First-principles data

barium yttrium selenide BaY$_{2}$Se$_{4}$ (space group No. 62), calculated at 300 K / r2SCAN+rVV10 / frequency below which heat is carried (50%) 46 cm-1 / frequency below which heat is carried (90%) 112 cm-1
calcium lanthanum titanium oxide CaLa$_{2}$TiO$_{6}$ (space group No. 148) / HSE06 hybrid DFT / calculated band gap 4.97 eV
Mg$_{3}$PdCu intermetallic (space group No. 198) / r2SCAN+rVV10 / bulk modulus 79 GPa
strontium magnesium silicide SrMgSi (space group No. 62), self-trapped hole (STH) / r2SCAN meta-GGA (remark: no self-trapped carrier was found) / trapping energy 0.00 eV
Ce$_{2}$Cu$_{2}$O$_{2}$TeSe (space group No. 99) / r2SCAN meta-GGA / net magnetic moment 0.25 μB/atom
nickel platinum fluoride Ni$_{2}$PtF$_{8}$ (space group No. 12) / r2SCAN meta-GGA (remark: not the ground state) / net magnetic moment 0.36 μB/atom
strontium platinum phosphide SrPt$_{4}$P$_{6}$ (space group No. 15) / HSE06+SOC / undoped conductivity over relaxation time (600 K) 0.0027 ×10¹⁸ per Ω m s / undoped conductivity over relaxation time (900 K) 0.073 ×10¹⁸ per Ω m s
iron aluminum germanide Fe$_{3}$Al$_{2}$Ge (space group No. 194), (10-12) facet / r2SCAN meta-GGA / surface energy 1.60 J/m2
BaVSi$_{2}$O$_{7}$ (space group No. 87) / r2SCAN+U / field gradient Vzz (Ba) 1.15 ×10²¹ V/m² / field gradient's asymmetry (Ba) 0.00 / quadrupole coupling size (Ba) 6.59 MHz / highest NQR line (Ba) 3.29 MHz / field gradient Vzz (V) 10.9 ×10²¹ V/m² / field gradient's asymmetry (V) 0.00
AlInAs$_{2}$(001) [zincblende (100)] on AuBr(001) / r2SCAN+rVV10 / work of separation 0.31 J/m² / shortest distance across 3.27 Å / interface dipole 0.56 eV
lanthanum yttrium gallium silicide LaYGaSi (space group No. 38) / r2SCAN meta-GGA / resistivity times mean free path along worst axis 42.0 ×10⁻¹⁶ Ω m² / spin polarisation of current 38 %
CaYSi2 (space group Cmcm) / r2SCAN meta-GGA / mean Bader charge (Ca) 1.32 e / mean Bader charge (Y) 1.39 e / mean Bader charge (Si) -1.35 e
indium gallium antimonide In$_{3}$GaSb$_{4}$ (space group No. 115) / HSEsol / calculated smallest direct gap 0.383 eV / hole mass (harmonic mean over directions) 0.057 m_e / shear modulus (Hill average) 26.74 GPa / Young's modulus (Hill average) 68.18 GPa / elastic constant C11 90.70 GPa / elastic constant C12 21.80 GPa
tantalum germanide Ta$_{5}$Ge$_{3}$ (space group No. 140), (101) facet, half a plane of Ta termination above Ge, Ta, Ge, Ta, Ge and 3 Ta / r2SCAN meta-GGA / tensile surface stress averaged over directions 2.7 N/m
C$_{5}$FeO$_{5}$ (space group No. 15), (001) in-plane biaxial strain of +1% / rVV10 / energy relative to the unstrained cell 0.153 meV/atom / mean in-plane stress, positive in tension 0.146 GPa
silver scandium hafnium sulfide Ag$_{2}$Sc$_{2}$HfS$_{6}$ (space group No. 162) / r2SCAN meta-GGA / mean on site force constant (Ag) 25 N/m / mean on site force constant (Sc) 136 N/m / mean on site force constant (Hf) 168 N/m / mean on site force constant (S) 118 N/m
Nd$_{8}$Th intermetallic (space group No. 139) / linear response in r2SCAN / electron-phonon coupling λ 1.00
calcium zinc rhodium oxide Ca$_{2}$ZnRhO$_{6}$ (space group No. 14) / r2SCAN meta-GGA / mean electron effective mass 2.30 m_e
Ba3V2O8 (space group R-3m) / TASK / hole mass (harmonic mean over directions) 2.485 m_e
YMg$_{3}$Pd$_{12}$ intermetallic (space group No. 123) / r2SCAN meta-GGA / wavelength (dip in reflectance) 660 nm / reflectance (dip in reflectance) 52 %
sodium copper niobium sulfide NaCu$_{2}$NbS$_{4}$ (space group No. 40) / r2SCAN+SOC / undoped conductivity over relaxation time (a, 900 K) 0.00015 ×10¹⁸ per Ω m s / undoped conductivity over relaxation time (b, 900 K) 7.8e-06 ×10¹⁸ per Ω m s / undoped conductivity over relaxation time (c, 900 K) 8.9e-05 ×10¹⁸ per Ω m s
BS (space group No. 164) / r2SCAN+rVV10 / quadrupole coupling size (S) 19.5 MHz / highest NQR line (S) 9.75 MHz
SnTe(100) on MgF$_{2}$(100) / r2SCAN+rVV10 / work of separation 0.304 J/m² / shortest distance across 2.72 Å / interface dipole -0.300 eV
yttrium scandium aluminum oxide Y$_{2}$ScAlO (space group No. 123) / r2SCAN meta-GGA / plasma frequency 3.66 eV / rms Fermi velocity 3.74 ×10⁵ m/s / resistivity times mean free path 14.3 ×10⁻¹⁶ Ω m² / lowest plasma frequency 3.64 eV / highest plasma frequency 3.70 eV / resistivity times mean free path along best axis 13.7 ×10⁻¹⁶ Ω m²
CrAl intermetallic (space group No. 227) / DFT-LDA / largest spin moment on one atom 1.256 μB
La3Ni4Si4 (space group Immm) / r2SCAN meta-GGA / unscreened plasma energy of free electrons 3.28 eV / least unscreened plasma energy over polarisations 2.77 eV / lowest plasmon 14.54 eV / sunlight absorbed by an opaque piece 47 % / daylight through a 10 nm film 35 % / width of hyperbolic range 0.00 eV
hafnium zirconium sulfide HfZr$_{2}$S$_{6}$ (space group No. 12) / r2SCAN+rVV10 / highest phonon frequency 348 cm-1 / highest longitudinal phonon frequency at gamma 345 cm-1 / mean phonon frequency 218 cm-1 / Debye temperature of the mean phonon frequency 418 K / widest phonon gap 0 cm-1 / zero point energy 40.5 meV/atom
chromium boride Cr$_{5}$B$_{3}$ (space group No. 140), (001) in-plane biaxial strain of +0.75% / HSE06 hybrid DFT / calculated band gap 0.00 eV; vs experiment: unstrained Cr5B3 (I4/mcm): band gap = 0 eV (metallic, no gap)
CoNi4Ga5 (space group P4/mmm) / r2SCAN meta-GGA / log moment slope with log volume 2.02 / hydrostatic bulk modulus 177 GPa
OsB$_{2}$(110)–Ru(0001) interface / r2SCAN+rVV10 (remark: this method failed its lab check) / work of separation 4.65 J/m² / work of adhesion (at most twice the metal's surface energy) 4.65 J/m² / contact angle 64 degrees
Rb2PmSmTe4 (space group P2/m) / r2SCAN+rVV10 / mean Bader charge (Rb) 0.78 e / mean Bader charge (Pm) 1.78 e / mean Bader charge (Sm) 1.79 e / mean Bader charge (Te) -1.28 e
Mg(O$_{2}$)F$_{2}$ (space group No. 12) / r2SCAN+rVV10 / elastic constant (C44) 3.0 GPa / elastic constant (C55) 3.9 GPa / elastic constant (C66) 37.9 GPa / elastic constant (C15) -1.3 GPa / elastic constant (C25) 1.6 GPa / elastic constant (C35) -1.0 GPa